Computed values

With DFT-r2SCAN, we obtain for Y3Mg3Rh2Al (P-62m) a unit cell volume of 194.0 Å³ and a number of atoms in the cell of 9.